orthorhombic KBeAlAsP (Imm2), temperature: 300; r²SCAN+rVV10; lattice thermal conductivity along the most conductive direction at room temperature (BTE, r2SCAN) 6.30 W/mK; κ_L (avg., isotopically pure, 300 K, r2SCAN-BTE) 4.50 W/mK; four-phonon scattering fraction for heat-carrying modes at room temperature from the Boltzmann transport equation with r2SCAN 14.3 %; cutoff MFP giving half of the total lattice thermal conductivity at room temperature by the BTE with the r2SCAN meta-GGA 18.0 nm; κ_lat along the a axis at room temperature from the phonon Boltzmann equation in r2SCAN 5.48 W/mK; r2SCAN lattice thermal conductivity κ_L in the b direction at room temperature from the phonon Boltzmann equation 6.30 W/mK